DFT results

Sm2Ti2O5S2 [I4/mmm] by r2SCAN meta-GGA (remark: 4f levels left out) → E_above_hull 0.0 meV per atom, density 5.33 g/cc
La3AgGeS7 [P63] by r2SCAN meta-GGA → mean atomic volume 23 Å3/atom